At the r²SCAN+rVV10 level, Sr2CdAs2 (Cmc21, no. 36) (at 300 K) shows a median mean free path Λ of thermal energy carriers of 32 nm, a median vg (heat carriers) of 2.0 km/s and a median relaxation time τ of the heat carriers of 13 ps.

At the r²SCAN+U level, MgMnO3 (Pnma, no. 62) (at 600 K) shows a median mean free path Λ of thermal energy carriers of 11 nm, a median vg (heat carriers) of 4.6 km/s and a median relaxation time τ of the heat carriers of 2.0 ps.

At the DFT-r2SCAN level, half-Heusler DyNiBi (at 300 K) shows a median mean free path Λ of thermal energy carriers of 33 nm, a median vg (heat carriers) of 2.0 km/s and a median relaxation time τ of the heat carriers of 16 ps.

According to r²SCAN+rVV10, CsHo2Ag3Te5 (Cmcm, no. 63) (at 300 K) has a median mean free path Λ of thermal energy carriers of 29 nm, a median vg (heat carriers) of 1.4 km/s and a median relaxation time τ of the heat carriers of 16 ps.